Simulation summary

We ran PBEsol+SOC on ScSbNi₂O₆ (R3) (remark: not the ground state) and found that its magnetic moment is 0.40 μ_B/atom.

We ran r2SCAN on Y3IrAl3Sn2 (P-62m) and found that its G-modulus is 62.1 GPa, its elastic modulus is 151 GPa, its Poisson's ratio ν is 0.21, its mass density is 6.57 g cm⁻³, its K is 87.1 GPa and its universal anisotropy index A^U is 0.41.

When Na3CeCr2Se6 (C2/m) is calculated with r2SCAN, the volume per atom is 23.1 A^3/atom.

When Fe₃PtAl₄ intermetallic (P4/mmm) is calculated with r2SCAN, the total spin moment M_spin with spin–orbit coupling (SOC) is 2.80 μB per formula unit.

When FePt₈Al₂ intermetallic (C2/m) is calculated with r2SCAN + SOC, the magnetic hardness parameter is 4.04, the BH_max limit is 17 kJ/m³ and the spin-only magnetisation is 0.29 T.

We ran r2SCAN+rVV10 on α-Cu₂BaS₂ and found that its enthalpy of formation is -1.14 eV per atom.

When Ti₂NbIn intermetallic (P4/mmm) is calculated with r2SCAN, the ρ(300 K) is 41.7 micro-ohm cm.

When a Te monovacancy (V_{Te}) in Dy₄Te₃S₄ (C2/m) (site 4i at 0.37 0 0.63) is calculated with r2SCAN+rVV10 with HSE06 band edges (remark: further charges may be stable; 4f levels left out), the (0/−2) transition level above the valence band is 1.75 eV and the (0/−2) transition level below the conduction band is 0.32 eV.